Formula	Space group	Theory	Average partial charge on lanthanum by Bader partitioning [e]	Average partial charge on antimony by Bader partitioning [e]	Average partial charge on sulfur by Bader partitioning [e]
LaSbS	P4/nmm, no. 129	r2SCAN+rVV10	1.79	-0.47	-1.32